At the r2SCAN+rVV10 level, orthorhombic CaLiCs2I5 [Cmc21] shows a nearest neighbours (Li–I) of 2.67 Å, a nearest neighbours (Ca–I) of 3.06 Å and a nearest neighbours (Cs–I) of 3.70 Å.
At the r2SCAN+U level, monoclinic VAm2MgO6 [C2/m] shows a nearest neighbours (V–O) of 1.87 Å, a nearest neighbours (Mg–O) of 2.03 Å and a nearest neighbours (Am–O) of 2.37 Å.
According to DFT (r2SCAN), tetragonal GaZn2Pd4Ti [P4/mmm] has a nearest neighbours (Pd–Ga) of 2.65 Å, a nearest neighbours (Pd–Zn) of 2.65 Å and a nearest neighbours (Ti–Pd) of 2.68 Å.
At the DFT (r2SCAN) level, tetragonal Rh2MgSi [P4/mmm] shows a nearest neighbours (Rh–Si) of 2.49 Å and a nearest neighbours (Mg–Rh) of 2.74 Å.
At the DFT (r2SCAN) level, hexagonal PdLaSi [P63/mmc] shows a nearest neighbours (Pd–Si) of 2.45 Å and a nearest neighbours (La–Pd) of 3.27 Å.
According to DFT (r2SCAN), tetragonal Ga2PdRh4Fe [P4/mmm] has a nearest neighbours (Fe–Rh) of 2.56 Å, a nearest neighbours (Rh–Ga) of 2.56 Å and a nearest neighbours (Rh–Pd) of 2.67 Å.
According to DFT (r2SCAN), monoclinic SnCu4S4 [P21/c] has a nearest neighbours (Cu–S) of 2.21 Å and a nearest neighbours (Sn–S) of 2.44 Å.
At the r2SCAN+U+rVV10 level, tetragonal Cu2Rb3Br2Cl5 [I4/mmm] shows a nearest neighbours (Cu–Cl) of 2.37 Å, a nearest neighbours (Cu–Br) of 2.48 Å and a nearest neighbours (Rb–Cl) of 3.29 Å.
According to DFT (r2SCAN), CaPtN [P42/mmc] has a nearest neighbours (Pt–N) of 1.89 Å and a nearest neighbours (Ca–N) of 2.58 Å.
At the r2SCAN+rVV10 level, orthorhombic CeCmBr6 [Amm2] shows a nearest neighbours (Cm–Br) of 2.89 Å and a nearest neighbours (Ce–Br) of 2.92 Å.
According to r2SCAN+U, Na6Co(SO4)4·4H2O [P-1] has a nearest neighbours (H–O) of 0.98 Å, a nearest neighbours (S–O) of 1.47 Å, a nearest neighbours (Co–O) of 2.04 Å and a nearest neighbours (Na–O) of 2.30 Å.
At the DFT (r2SCAN) level, trigonal Ga2VTi3C2 [P3m1] shows a nearest neighbours (V–C) of 2.04 Å, a nearest neighbours (Ti–C) of 2.09 Å, a nearest neighbours (V–Ga) of 2.72 Å and a nearest neighbours (Ti–Ga) of 2.80 Å.
According to DFT (r2SCAN), orthorhombic InCaF5 [Immm] has a nearest neighbours (In–F) of 2.04 Å and a nearest neighbours (Ca–F) of 2.17 Å.
According to DFT (r2SCAN), monoclinic Zn3Mn2Mo4C3 [C2/c] has a nearest neighbours (Mn–C) of 2.06 Å, a nearest neighbours (Mo–C) of 2.07 Å and a nearest neighbours (Mn–Zn) of 2.71 Å.
According to r2SCAN+U, monoclinic Li3MnSiO7C [P21/m] has a nearest neighbours (C–O) of 1.27 Å, a nearest neighbours (Si–O) of 1.62 Å, a nearest neighbours (Li–O) of 1.86 Å and a nearest neighbours (Mn–O) of 1.89 Å.
At the r2SCAN+rVV10 level, C12H12CuN10O6 [P-1] shows a nearest neighbours (C–H) of 1.08 Å, a nearest neighbours (N–N) of 1.13 Å, a nearest neighbours (O–N) of 1.23 Å, a nearest neighbours (C–N) of 1.34 Å and a nearest neighbours (Cu–N) of 1.96 Å.